DFT results

InGaZnO4 [P2/m], Si on Ga's site next to Sn on Ga's site, an ordered alloy | DFT-HSE06 | binding energy (positive if they attract) (Si_Ga(+1) + Sn_Ga(+1) → Si_Ga–Sn_Ga(+2)) -0.32 eV
diamond cubic Si [Fd-3m], Au_{Si}–F_{i} complex | DFT-HSE06 | binding energy (positive if they attract) (Au_Si(+1) + F_i(+1) → Au_Si–F_i(+2)) 0.53 eV | binding energy (positive if they attract) (Au_Si(0) + F_i(+1) → Au_Si–F_i(+1)) 0.57 eV | binding energy (positive if they attract) (Au_Si(-1) + F_i(+1) → Au_Si–F_i(0)) 0.85 eV | binding energy (positive if they attract) (Au_Si(0) + F_i(-1) → Au_Si–F_i(-1)) 0.88 eV
alpha-quartz SiO2 [P3221], N_{O}–Zr_{Si} complex | DFT-HSE06 | binding energy (positive if they attract) (Fermi level at the valence band's top) 1.66 eV | binding energy (positive if they attract) (Fermi level at mid-gap) -0.16 eV | binding energy (positive if they attract) (Fermi level at the conduction band's bottom) -0.44 eV | binding energy (positive if they attract) (between neutral defects) -0.34 eV
polar orthorhombic HfO2 [Pca21], Al_{Hf}–La_{Hf} complex | DFT-HSE06 (remark: the host may rearrange around Al_Hf–La_Hf(+1); the host may rearrange around Al_Hf(+1); the host may rearrange around La_Hf(+2)) | binding energy (positive if they attract) (Fermi level at the host's own trapped hole's level) 1.18 eV
monoclinic ZrO2, C_{O}–Ta_{Zr} complex | PBE0 (remark: the host may rearrange around C_O(+4)) | binding energy (positive if they attract) (C_O(+4) + Ta_Zr(+1) → C_O–Ta_Zr(+5)) -0.15 eV
zincblende GaAs, Be_{Ga}–Li_{i} complex | DFT-HSE06 | binding energy (positive if they attract) (Be_Ga(-1) + Li_i(+1) → Be_Ga–Li_i(0)) 0.32 eV
hexagonal GaN, As_{N}–Li_{Ga} complex | DFT-HSE06 (remark: As_N–Li_Ga can rearrange into a lower defect) | binding energy (positive if they attract) (As_N(+1) + Li_Ga(0) → As_N–Li_Ga(+1)) 2.91 eV | binding energy (positive if they attract) (As_N(0) + Li_Ga(0) → As_N–Li_Ga(0)) 2.20 eV | binding energy (positive if they attract) (As_N(0) + Li_Ga(-1) → As_N–Li_Ga(-1)) 1.46 eV | binding energy (positive if they attract) (As_N(0) + Li_Ga(-2) → As_N–Li_Ga(-2)) 0.49 eV
wurtzite AlN, Li_{Al}–Y_{Al} complex | DFT-HSE06 | binding energy (positive if they attract) (Fermi level at mid-gap) 0.18 eV | binding energy (positive if they attract) (Fermi level at the conduction band's bottom) 0.18 eV | binding energy (positive if they attract) (between neutral defects) 0.32 eV
HfZrO4 [Pc], Al on Hf's site next to La on Zr's site, an ordered alloy | DFT-HSE06 (remark: Al_Hf–La_Zr can rearrange into a lower defect) | binding energy (positive if they attract) (Al_Hf(-1) + La_Zr(-1) → Al_Hf–La_Zr(-2)) 0.13 eV
α-Al2O3 [R-3c], N_{O}–N_{O} complex | DFT-HSE06 | binding energy (positive if they attract) (N_O(+1) + N_O(+1) → N_O–N_O(+2)) 2.88 eV | binding energy (positive if they attract) (N_O(0) + N_O(+1) → N_O–N_O(+1)) 2.04 eV | binding energy (positive if they attract) (N_O(0) + N_O(0) → N_O–N_O(0)) 0.98 eV | binding energy (positive if they attract) (N_O(-1) + N_O(0) → N_O–N_O(-1)) 0.32 eV | binding energy (positive if they attract) (N_O(-1) + N_O(-1) → N_O–N_O(-2)) -0.45 eV
zincite (ZnO), Al_{Zn}–Cu_{Zn} complex | DFT-HSE06 | binding energy (positive if they attract) (Fermi level at the valence band's top) -0.10 eV | binding energy (positive if they attract) (Fermi level at mid-gap) 0.10 eV | binding energy (positive if they attract) (Fermi level at the conduction band's bottom) 0.34 eV | binding energy (positive if they attract) (between neutral defects) 0.34 eV
ZrSiO4 [I41/amd], Y_{Zr}–Y_{Zr} complex | DFT-r2SCAN | binding energy (positive if they attract) (Y_Zr(-1) + Y_Zr(-1) → Y_Zr–Y_Zr(-2)) -0.33 eV